DFT results

Compound, Space group, System, Functional, Surface energy [J m⁻²]
Zn₄PS₂Cl, "I4̄2m, tetragonal", (110)-oriented surface, r2SCAN meta-GGA, 0.51
calcium digermanide (CaGe₂), "P3̄m1, trigonal", (011̄2)-oriented surface, r2SCAN meta-GGA, 0.81